## Sn3Si5 (P3m1)
GFN1-xTB (tight binding) results
cell volume V: 201.6 Å³
number of atoms in the cell: 8
volume per atom: 25.20 Å³

## Nb
PBE results
cell volume V (2 atoms): 36.71 Å³

## YPd2Al3 (P6/mmm)
r2SCAN results
cell volume V (6 atoms): 104.6 Å³

## Li8InO6 (R-3)
r2SCAN results
cell volume V (hexagonal axes): 402.3 Å³
number of atoms in the cell: 45

## Zn3BeS4 (I-42m)
HSE06+D3 results
cell volume V: 283.2 Å³
number of atoms in the cell: 16

## Ba2ZrTaO6 (P4/mmm)
MACE-MPA-0 (machine-learned potential) results
cell volume V: 147.7 Å³
number of atoms in the cell: 10

## TiAl7 (P4/mmm)
r2SCAN results
cell volume V: 126.6 Å³
number of atoms in the cell: 8
volume per atom: 15.83 Å³

## Hg4Ga4SSe7 (P3m1)
r2SCAN+D3(BJ) results
cell volume V: 396.7 Å³
number of formula units Z: 1
volume per atom: 24.79 Å³

## ZnSn(BO3)2 (R-3)
r2SCAN results
cell volume V (hexagonal axes, 30 atoms): 288.9 Å³

## WMoTe2S2 (Pmc21)
r2SCAN+rVV10 results
cell volume V (12 atoms): 256.9 Å³

## FeSb (Cmcm)
PBEsol results
cell volume V (8 atoms): 134.5 Å³

## cubic RbBH4 (F-43m)
PBEsol results
cell volume V (24 atoms): 321.8 Å³
volume per atom: 13.41 Å³

## C11H24Cl6Tl2Te2 (P-1)
r2SCAN+D3(BJ) results
cell volume V: 1221 Å³
number of formula units Z: 2

## SrIn2Ag3 (P6/mmm)
MACE-MPA-0 (machine-learned potential) results
cell volume V: 145.4 Å³
number of formula units Z: 1

## PuSe2 (P4/nmm)
PBEsol results
cell volume V: 131.6 Å³
number of atoms in the cell: 6

## LaLuTe4 (P4mm)
r2SCAN+rVV10 results
cell volume V (Z = 1): 179.0 Å³

## Ta2NbMo3 (R-3m)
HSE06 results
cell volume V (hexagonal axes, Z = 3): 309.4 Å³

## Ti4Ta2C5 (C2/m)
r2SCAN results
cell volume V: 251.9 Å³
number of atoms in the cell: 22
volume per atom: 11.45 Å³

## NbW2Mo3 (Cmmm)
PET-OMAD-S (machine-learned potential) results
cell volume V (12 atoms): 189.5 Å³

## GeTe (Pnma)
PET-OMat-S (machine-learned potential) results
cell volume V: 226.5 Å³
number of formula units Z: 4
volume per atom: 28.32 Å³

## rock-salt PbS
r2SCAN-L results
cell volume V: 214.6 Å³
number of atoms in the cell: 8

## MgHgSeTe (Pmm2)
PET-MAD-S 1.6 (machine-learned potential) results
cell volume V: 124.7 Å³
number of formula units Z: 1

## Cd6TeSSe4 (Cm)
PBE results
cell volume V: 724.5 Å³
number of atoms in the cell: 24

## scheelite SrWO4
PBE results
cell volume V: 365.8 Å³
number of atoms in the cell: 24
volume per atom: 15.24 Å³

## Mg2CdZn3S6 (P3m1)
MACE-MPA-0+D3(BJ) (machine-learned potential) results
cell volume V: 256.4 Å³
number of atoms in the cell: 12
volume per atom: 21.37 Å³

## In5N2PAs2 (Imm2)
HSE06 results
cell volume V (Z = 2): 436.7 Å³

## TlAuUSe3 (Cmcm)
r2SCAN+rVV10 results
cell volume V: 635.0 Å³
number of formula units Z: 4

## Mg2Cu3Si (R-3m)
MS-PBEl results
cell volume V (hexagonal axes, Z = 3): 253.4 Å³

## Cu2As (Immm)
PBEsol results
cell volume V (Z = 2): 85.11 Å³
volume per atom: 14.19 Å³

## Nb5WMo4 (P4/mmm)
HSE06 results
cell volume V: 164.8 Å³
number of atoms in the cell: 10

## BaPtSi3 (I4mm)
PBE results
cell volume V: 198.9 Å³
number of formula units Z: 2

## SrMgGa3 (I-4m2)
r2SCAN results
cell volume V (10 atoms): 219.7 Å³
volume per atom: 21.97 Å³